Calculated properties

At the LAK level, TaRuNi4 [F-43m, No. 216] (remark: another spin order may be lower) shows a total magnetic moment per formula unit of 2.58 μB. At the DFT (r2SCAN) level, LiPd2InO6 [C2/m, No. 12] shows a total spin moment of 0.00 μB per formula unit. According to r²SCAN+rVV10, LiGa2BrCl6 [Cc, No. 9] has a magnetic moment of 0.00 μB per formula unit. According to r²SCAN+rVV10, BaPTe3 [P2_1/c, No. 14] has a net magnetic moment of 0.00 μB per formula unit. According to DFT (r2SCAN), TlMn2Te2 [I4/mmm, No. 139] has a net moment per formula unit of 0.00 μB. At the DFT (PBEsol) level, ZrW3Tc4 [Im-3m, No. 229] shows a magnetic moment of 0.00 μB per formula unit. According to DFT (PBEsol), MnCu3O4 [Fmmm] (remark: another spin order may be lower) has a total magnetic moment of 3.42 μB/formula unit. At the DFT (r2SCAN) level, Cd4SeS3 [I-42m, No. 121] shows a net magnetic moment of 0.00 μB per formula unit. At the r²SCANh level, ThVO4 [I41/amd] shows a total magnetic moment of 0.00 μB/formula unit. At the DFT (PBE) level, LuMnGe2 [Cmmm, No. 65] (remark: other calculations of this phase find no net moment) shows a magnetic moment of 1.2 μB/formula unit. According to DFT (r2SCAN), FeIr2 [Immm, No. 71] has a net magnetic moment of 2.60 μB/formula unit. According to DFT (r2SCAN), YAcAl2O6 [R32, No. 155] has a net magnetic moment per f.u. of 0.00 μ_B. At the PBE+U level, Gd4N2Se3 [Pnnm, No. 58] shows a total magnetic moment of 0.00 μB/formula unit. According to DFT (r2SCAN), Sc2TlC [P6_3/mmc, No. 194] has a total magnetic moment of 0.00 μB per formula unit. According to r²SCAN+rVV10, LiAg2VS4 [I-4, No. 82] has a net magnetic moment per f.u. of 0.00 μ_B. According to DFT (PBEsol), Mg3ZnV2O8 [R-3m] (remark: another spin order may be lower) has a net magnetic moment of 2.00 μB/formula unit.